Calculated properties

Crystal & Space group & Functional & Lowest zone-centre optic mode frequency (negative when imaginary) [cm-1] \\
\hline
Pb$_{4}$CdS$_{3}$Se$_{2}$ & I4mm, #107 & DFT-r2SCAN & -25.41 \\